DFT results

At the r²SCAN level, Sb<sub>3</sub>O<sub>7</sub> (Imma) shows a unit cell volume of 545.2 Å³ and a number of formula units Z of 4.
At the SCAN+rVV10 level, Mo<sub>4</sub>C<sub>3</sub> (Cmmm) shows a unit cell volume (Z = 2) of 155.0 Å³.
At the SOGGA11 level, Mg<sub>6</sub>ZrSc<sub>7</sub> (Amm2) shows a unit cell volume of 707.6 Å³ and a number of atoms in the cell of 28.
According to PET-OMat-S (machine-learned potential), TaOTe (Cmmm) has a unit cell volume (Z = 4) of 226.7 Å³.
At the r²SCAN level, Zr2AmF11 (Ibam, #72) shows a unit cell volume of 860.2 Å³, a number of formula units Z of 4 and a volume per atom of 15.36 Å³.
At the r²SCAN level, IrRh<sub>3</sub>P<sub>8</sub> (P1) shows a unit cell volume (Z = 1) of 181.7 Å³.
According to r²SCAN, Sc<sub>2</sub>Pt<sub>4</sub>ZnSi<sub>3</sub> (P-4m2) has a unit cell volume of 163.9 Å³, a number of formula units Z of 1 and a volume per atom of 16.39 Å³.
At the r2SCAN+rVV10 level, NbSiBr<sub>7</sub>Cl (C2/m) shows a unit cell volume of 1341 Å³ and a number of formula units Z of 4.